Computed values

DFT (r2SCAN) run on Ga2AlAs2P (Cm) finished: conventional cell volume = 526.8 Å³, number of formula units Z = 4
DFT (PBEsol) run on BAlN₂ (P3m1) finished: cell volume = 32.96 Å³, number of formula units Z = 1
PET-OMAD-S+D3(BJ) (machine-learned potential) run on Sc2InAlN4 (Cm) finished: unit cell volume = 169.0 Å³, number of formula units Z = 2
DFT (r2SCAN) run on LiAg₃Ir₂O₆ (C2/m) finished: cell volume V (24 atoms) = 303.8 Å³